Q: What does r2SCAN meta-GGA give for Ca₆Zn₂Al (space group Immm)?
A: The unit cell volume is 1113 Å³ and the number of formula units Z is 4.